According to DFT-PBE, KLaTi2O6 (Amm2) has a volume of the conventional unit cell of 246.1 Å³ and a number of formula units Z of 2.
At the MACE-MPA-0 (machine-learned potential) level, Ga$_{3}$AlP$_{4}$ (Cm) shows a volume of the conventional unit cell (16 atoms) of 333.9 Å³.
According to DFT-PBEsol, Ti$_{2}$GaAl (Pmmm) has a volume of the conventional unit cell of 61.71 Å³ and a number of atoms in the cell of 4.
According to DFT-PBE, Na3(BF4)I2 (P21) has a volume of the conventional unit cell (Z = 2) of 445.6 Å³.
According to DFT-r2SCAN, RhPdZn2 (Fm-3m) has a volume of the conventional unit cell of 216.5 Å³ and a number of atoms in the cell of 16.
At the r²SCAN+rVV10 level, SbTe$_{3}$ (C2) shows a volume of the conventional unit cell of 5269 Å³ and a number of formula units Z of 40.
At the DFT-PBE level, NiHg (Pm$\bar{3}$m) shows a volume of the conventional unit cell (2 atoms) of 31.59 Å³.
According to DFT-r2SCAN, Fe3O3N (Ima2) has a volume of the conventional unit cell of 291.2 Å³ and a number of atoms in the cell of 28.
According to GFN1-xTB (tight binding), Ga$_{4}$NPAs$_{2}$ (I$\bar{4}$2m) has a volume of the conventional unit cell (16 atoms) of 324.9 Å³.
According to EAM (force field), Ti4NiCu (P4/mmm) (remark: doubtful: it relaxed to a cell whose proportions differ from the given one's by over 8%) has a volume of the conventional unit cell (6 atoms) of 93.18 Å³.
At the DFT-PBE level, Co$_{4}$GeSi (P$\bar{6}$m2) shows a volume of the conventional unit cell of 66.72 Å³ and a number of atoms in the cell of 6.
According to DFT (LDA), IrCu$_{2}$Al$_{4}$ (Cmmm) has a volume of the conventional unit cell of 195.2 Å³ and a number of atoms in the cell of 14.
At the DFT-r2SCAN level, InGa$_{3}$Al$_{2}$Sb$_{6}$ (Cm) shows a volume of the conventional unit cell of 722.5 Å³, a number of atoms in the cell of 24 and a volume per atom of 30.11 Å³.
According to r²SCAN+rVV10, LiHgSBr (Pmma) has a volume of the conventional unit cell of 406.1 Å³, a number of formula units Z of 4 and a volume per atom of 25.38 Å³.
At the DFT-r2SCAN level, EuPtGe$_{3}$ (I4mm) shows a volume of the conventional unit cell of 201.0 Å³ and a number of atoms in the cell of 10.
According to DFT-r2SCAN, BaPdAg$_{2}$ (Cmcm) has a volume of the conventional unit cell of 397.8 Å³, a number of formula units Z of 4 and a volume per atom of 24.86 Å³.